Calculated properties

r2SCAN+rVV10 gives InGa3As4 (space group P-43m) (at 300 K) a lattice thermal conductivity of 24 W/(m K), an isotopically pure lattice thermal conductivity of 25 W/(m K), a lattice thermal conductivity in 100 nm grains of 9.4 W/(m K), a lattice thermal diffusivity of 15 mm²/s, an isochoric heat capacity of 1.63 MJ/(m³ K) and a heat capacity weighted anharmonic linewidth percent of frequency of 0.66.

r2SCAN predicts that Ag2CdO4 (space group I41/amd) (600 K) has a lattice thermal conductivity of 6.1 W/(m K), an isotopically pure lattice thermal conductivity of 6.1 W/(m K), a lattice thermal conductivity in 100 nm grains of 5.3 W/(m K), a lattice thermal diffusivity of 2.2 mm²/s, an isochoric heat capacity of 2.71 MJ/(m³ K) and a heat capacity weighted anharmonic linewidth percent of frequency of 4.5.

r2SCAN+U gives MgNiCo3O8 (space group R-3m) (600 K) a lattice thermal conductivity (a) of 11 W/(m K), a lattice thermal conductivity (b) of 11 W/(m K) and a lattice thermal conductivity (c) of 4.5 W/(m K).

r2SCAN predicts that Y3Al5S12 (space group Ia-3d) (at 600 K) has a lattice thermal conductivity of 1.9 W/(m K), an isotopically pure lattice thermal conductivity of 2.0 W/(m K), a lattice thermal conductivity in 100 nm grains of 1.5 W/(m K), a lattice thermal diffusivity of 0.95 mm²/s, an isochoric heat capacity of 1.95 MJ/(m³ K) and a heat capacity weighted anharmonic linewidth percent of frequency of 3.5.

r2SCAN+rVV10 predicts that Cr2Se3S (space group P3m1) (600 K) has a lattice thermal conductivity (a) of 19 W/(m K), a lattice thermal conductivity (b) of 19 W/(m K) and a lattice thermal conductivity (c) of 0.71 W/(m K).

r2SCAN+U predicts that MnP2O6 (space group C2/c) (300 K) has a lattice thermal conductivity of 1.1 W/(m K), an isotopically pure lattice thermal conductivity of 1.1 W/(m K), a lattice thermal conductivity in 100 nm grains of 1.0 W/(m K) and an isochoric heat capacity of 2.10 MJ/(m³ K).

r2SCAN gives NiGe3P4 (space group I-42m) (300 K) a lattice thermal conductivity (a) of 52 W/(m K), a lattice thermal conductivity (b) of 52 W/(m K) and a lattice thermal conductivity (c) of 46 W/(m K).

r2SCAN predicts that Ca2GeO4 (space group Pnma) (at 300 K) has a lattice thermal conductivity of 7.0 W/(m K), an isotopically pure lattice thermal conductivity of 7.2 W/(m K), a lattice thermal conductivity in 100 nm grains of 4.5 W/(m K), a lattice thermal diffusivity of 3.2 mm²/s, an isochoric heat capacity of 2.21 MJ/(m³ K) and a heat capacity weighted anharmonic linewidth percent of frequency of 1.6. Experimentally, Ca2GeO4 (cunyite, Pnma) has a thermal conductivity of 0.03 W/(cm K) (298 K, Cr4+-doped laser crystal).